Calculated properties

DFT (r2SCAN) run on SrZnSn [P63/mmc] finished: unscreened plasma frequency = 1.24 eV, rms Fermi velocity ⟨v_F²⟩^(1/2) = 3.34 ×10⁵ m/s, ρ_0 × λ = 144 ×10⁻¹⁶ Ω m², plasma frequency along the direction where it is lowest = 0.83 eV, largest intraband plasma frequency = 1.40 eV, resistivity–mean free path product along the best axis = 127 ×10⁻¹⁶ Ω m²
DFT (r2SCAN) run on YSc2AlO [P4/mmm] finished: unscreened plasma frequency = 3.81 eV, rms Fermi velocity ⟨v_F²⟩^(1/2) = 3.69 ×10⁵ m/s, ρ_0 × λ = 12.8 ×10⁻¹⁶ Ω m², plasma frequency along the direction where it is lowest = 3.77 eV, largest intraband plasma frequency = 3.89 eV, resistivity–mean free path product along the best axis = 12.6 ×10⁻¹⁶ Ω m²
DFT (r2SCAN) run on La2PdPt4Al3 [P-4m2] finished: unscreened plasma frequency = 3.59 eV, rms Fermi velocity ⟨v_F²⟩^(1/2) = 4.96 ×10⁵ m/s, ρ_0 × λ = 20.1 ×10⁻¹⁶ Ω m², plasma frequency along the direction where it is lowest = 2.98 eV, largest intraband plasma frequency = 3.85 eV, resistivity–mean free path product along the best axis = 16.9 ×10⁻¹⁶ Ω m²
DFT (r2SCAN) run on Sc3Co8Ga [R3m] finished: unscreened plasma frequency = 2.81 eV, rms Fermi velocity ⟨v_F²⟩^(1/2) = 2.02 ×10⁵ m/s, ρ_0 × λ = 15.5 ×10⁻¹⁶ Ω m², plasma frequency along the direction where it is lowest = 2.62 eV, largest intraband plasma frequency = 3.15 eV, resistivity–mean free path product along the best axis = 14.6 ×10⁻¹⁶ Ω m²